According to BLYP, WOCl4 (tungsten oxytetrachloride) [I4] has a formation energy of -1.3 eV/atom. When WOCl4 (I4) is measured, the formation enthalpy is -671.1 kJ/mol (tetragonal, 298 K).